First-principles data

DFT-r2SCAN run on LiNbO3-type ZnTiO3 [R3c] finished: isochoric specific heat at 298 K = 0.596 J/(g K)
DFT-r2SCAN run on CdHgZn2Te4 [R3m] finished: lowest optical phonon at the zone centre (negative if imaginary) = 20.88 cm⁻¹, mean lattice thermal conductivity at 300 K = 1.780 W/(m K), lattice thermal conductivity across the c axis at 300 K = 2.130 W/(m K), mean lattice thermal conductivity at 300 K with a single isotope of each element = 1.806 W/(m K)
r²SCAN+U run on calcium iron platinum oxide Ca2FePtO6 [C2/m] finished: shear modulus = 54.6 GPa, Young's modulus = 148 GPa, Poisson ratio = 0.36, density = 6.18 g/cm³, hydrostatic bulk modulus = 171 GPa, universal anisotropy index = 1.1
DFT-r2SCAN run on Mg2Ag7Zn2 intermetallic [Imm2] finished: nearest neighbours (Ag–Zn) = 2.58 Å, nearest neighbours (Mg–Ag) = 2.77 Å
r²SCAN+rVV10 run on InGeTe3 [R-3] finished: distance to the next valence band = 0.00 eV
DFT-r2SCAN run on calcium palladium arsenide CaPd2As2 [I4/mmm] finished: phonon-limited resistivity at 300 K along the best direction in r2SCAN, with any correction for spin-orbit coupling = 16.47 μΩ cm
HSE06 + spin-orbit coupling run on antiperovskite Rb3AuO [Pm-3m], electrons finished: highest power factor over relaxation time (300 K) = 8.6 ×10¹⁰ W/(m K² s), highest power factor over relaxation time (600 K) = 24 ×10¹⁰ W/(m K² s), highest power factor over relaxation time (900 K) = 43 ×10¹⁰ W/(m K² s)
TM run on zirconium gallium germanide ZrGaGe2 [I4/mmm] finished: formation energy = -0.44 eV per atom
DFT-r2SCAN run on YAl2CmO6 [Imm2] finished: volume = 10.4 Å³ per atom
DFT-r2SCAN run on CaB2O4(I) finished: static dielectric constant = 7.3
DFT-HSE06 run on Mn2Ge3O8 [C2/m] finished: calculated band gap = 3.32 eV
r²SCAN+rVV10 run on barium lanthanum manganese selenide Ba2LaMnSe5 [Cmc2_1] (remark: without LO-TO splitting) finished: highest zone-center phonon = 255 cm⁻¹